First-principles data

Formula  Space group  Functional  E_onset (direct absorption, α = 1/μm) [eV]  Calculated onset energy in excess of the band gap Eg [eV]  E_onset (direct absorption, α = 10/μm) [eV]  Direct absorption coefficient at 589 nm [per μm]  Theoretical maximum power conversion efficiency of a 0.5 μm thick solar cell from direct absorption [%]
C10H10O6  C2/c  r²SCAN+rVV10 shifted to the HSE06 gap  3.03  0.01  3.26  0.00  4.1
ordered LiGaSe1.5S0.5  C2  r²SCAN shifted to the HSE06 gap  3.48  0.09  4.03  0.00  1.4
InSbO4 (indium antimonate)  P2_1/c  r²SCAN shifted to the HSE06 gap  3.16  0.22  4.69  0.00  3.3
IrPCl2  P3m1  r²SCAN+rVV10 shifted to the HSE06 gap  3.76  0.28  3.83  0.00  0.4